HSE06 run on GaLiSe2 [P-4m2, no. 115] finished: unit cell volume (Z = 1) = 92.50 Å³, volume per atom = 23.13 Å³
PBEsol run on HgLi2SiS2Se2 [C2, no. 5] finished: unit cell volume (16 atoms) = 348.1 Å³, volume per atom = 21.76 Å³
r2SCAN run on La2CuAl7 [P4mm] finished: cell volume V (10 atoms) = 203.4 Å³, volume per atom = 20.34 Å³
MACE-MPA-0 (machine-learned potential) run on PtNiMnSc [F-43m, no. 216] finished: conventional cell volume (16 atoms) = 246.6 Å³
r2SCAN run on Ag3P11 [Cm, no. 8] finished: conventional cell volume = 575.1 Å³, number of formula units Z = 2, volume per atom = 20.54 Å³
r2SCAN run on LiEuS2O8 [P-4n2, no. 118] finished: unit cell volume (24 atoms) = 354.7 Å³
LDA run on AuKRbP [Ama2, no. 40] finished: unit-cell volume = 436.5 Å³, number of formula units Z = 4
PBEsol run on Bi3In4P [I4mm, no. 107] finished: conventional cell volume = 442.0 Å³, number of atoms in the cell = 16
LDA run on spinel In2ZnO4 finished: unit cell volume = 683.0 Å³, number of formula units Z = 8
r2SCAN+rVV10 run on Zn2Mg2TeSe3 [Amm2, no. 38] finished: cell volume V = 412.0 Å³, number of atoms in the cell = 16
r2SCAN run on W2GaCuO8 [C2/c, no. 15] finished: unit-cell volume = 517.6 Å³, number of formula units Z = 4, volume per atom = 10.78 Å³
PET-OMAD-S (machine-learned potential) run on ZnBeS2 [P3m1, no. 156] finished: unit cell volume (Z = 1) = 66.75 Å³, volume per atom = 16.69 Å³
PET-MAD-S 1.6 (machine-learned potential) run on KBrF6 [R-3m, no. 166] finished: cell volume V (hexagonal axes) = 358.1 Å³, number of atoms in the cell = 24
BLYP run on double perovskite AgTlCs2Br6 finished: cell volume = 1567 Å³, number of formula units Z = 4
r2SCAN+rVV10 run on GeV2O7 [P21/c, no. 14] finished: unit-cell volume (Z = 2) = 292.6 Å³, volume per atom = 14.63 Å³
PBEsol run on In2Al4P3Sb3 [P3m1] finished: cell volume (12 atoms) = 314.0 Å³
r2SCAN+rVV10 run on tetragonal TiSnO3 [P4mm] finished: volume of the unit cell = 64.60 Å³, number of atoms in the cell = 5
PET-MAD-S 1.6 (machine-learned potential) run on Sc8TeSe7 [C2/m, no. 12] finished: unit cell volume = 672.1 Å³, number of formula units Z = 2
r2SCAN run on Sc6Si2Te3Se [C2/m] finished: volume of the conventional unit cell = 552.5 Å³, number of atoms in the cell = 24
PET-OMat-S (machine-learned potential) run on Sn3PbS4 [Cmmm, no. 65] finished: volume of the unit cell = 408.1 Å³, number of formula units Z = 2
HSE06 run on SnSi3 [P2/m] finished: cell volume V = 186.6 Å³, number of formula units Z = 2
HSE06+D3 run on Bi4O9B2 [P21/c, no. 14] finished: unit-cell volume = 792.6 Å³, number of atoms in the cell = 60
SevenNet-0 (machine-learned potential) run on SnHgCuAgTe4 [I-4, no. 82] finished: unit cell volume = 527.7 Å³, number of atoms in the cell = 16, volume per atom = 32.98 Å³
r2SCAN run on BaB2O3F2 [Pnc2, no. 30] finished: cell volume (Z = 2) = 171.8 Å³